ordered Sn$_{0.2}$Si$_{0.8}$ (C2) by PBEsol -> conventional cell volume (20 atoms) 449.2 Å³
Nb-Mn-Pd compound NbMn$_3$Pd$_{12}$ (P4/mmm) by r2SCAN -> unit cell volume (16 atoms) 240.2 Å³, volume per atom 15.01 Å³
Ti3TaIn2C2 (P3m1) by BLYP -> unit cell volume 128.1 Å³, number of atoms in the cell 8, volume per atom 16.01 Å³
In3GaSe4 (R3m) by r2SCAN+D3(BJ) -> cell volume V (hexagonal axes) 678.2 Å³, number of formula units Z 3
rhombohedral La2MnNiO6 (R-3) by HISS -> volume of the unit cell (hexagonal axes, Z = 3) 342.9 Å³
MgSn$_4$Te$_5$ (magnesium tin telluride) (C2/m) by r2SCAN+rVV10 -> cell volume V 615.2 Å³, number of atoms in the cell 20, volume per atom 30.76 Å³
epsilon-Fe by MACE-MPA-0 (machine-learned potential) -> cell volume (2 atoms) 20.12 Å³
Cu$_4$Ta$_3$NbO$_{12}$ (copper tantalum niobium oxide) (C2) by MACE-MPA-0 (machine-learned potential) -> unit cell volume 583.9 Å³, number of formula units Z 2
CrRhO3 (R32) by HSE06 -> cell volume (hexagonal axes, Z = 6) 300.9 Å³, volume per atom 10.03 Å³
AuMoN (P-3) by r2SCAN -> unit cell volume (Z = 24) 930.2 Å³
Al4NP2Sb (P-4m2) by SevenNet-l3i5 (machine-learned potential) -> conventional cell volume 153.5 Å³, number of atoms in the cell 8, volume per atom 19.19 Å³
CuZrSiP (P4/nmm) by r2SCAN+rVV10 -> unit cell volume 120.8 Å³, number of atoms in the cell 8, volume per atom 15.10 Å³
Ag-Zn compound AgZn$_5$ (P-62m) by MACE-MPA-0 (machine-learned potential) -> cell volume 91.26 Å³, number of formula units Z 1
La-Au-Cu compound La$_2$Au$_2$Cu (C2/m) by r2SCAN -> volume of the conventional unit cell (Z = 4) 494.5 Å³
TbMnO3 (Pnma) by LDA -> unit cell volume 211.6 Å³, number of atoms in the cell 20, volume per atom 10.58 Å³
BaPt$_2$P$_4$ (barium platinum phosphide) (Immm) by PBEsol -> conventional cell volume (14 atoms) 273.2 Å³
Mn-Fe-Pt-Pd compound MnFe$_4$Pt$_2$Pd$_3$ (Pm) by PBE -> volume of the unit cell 141.2 Å³, number of formula units Z 1
Fe$_2$BaP$_2$O$_8$ (P-1) by PBE -> conventional cell volume 165.6 Å³, number of atoms in the cell 13, volume per atom 12.74 Å³
AgPtSe$_2$ (silver platinum selenide) (Fd-3m) by r2SCAN+rVV10 -> unit cell volume 1240 Å³, number of atoms in the cell 64
TiO2 (Pna21) by PET-OMAD-S (machine-learned potential) -> conventional cell volume (12 atoms) 289.1 Å³
Ni$_2$Co$_2$Pd$_2$Si$_2$Ge (Pm) by SevenNet-0 (machine-learned potential) -> volume of the conventional unit cell (Z = 1) 112.6 Å³
CrC$_2$O$_4$ (C2/m) by r2SCAN+U -> volume of the unit cell (14 atoms) 177.4 Å³, volume per atom 12.67 Å³
Ru$_2$GeGa (P4/mmm) by optB86b-vdW -> unit cell volume 54.60 Å³, number of formula units Z 1
Ta-W-Ag compound Ta$_2$W$_2$Ag (I4/mmm) by optB86b-vdW -> cell volume V (10 atoms) 170.4 Å³